{"formula": "EuPtH6", "sg": "R-3m, rhombohedral", "case": "151Eu Mössbauer spectrum", "xc": "DFT-r2SCAN", "isomer shift against EuF3 (Eu) [mm/s]": -13.6, "quadrupole coupling (Eu) [mm/s]": 5.17, "field gradient Vzz (Eu) [×10²¹ V/m²]": 4.11, "field gradient's asymmetry (Eu)": 0.00}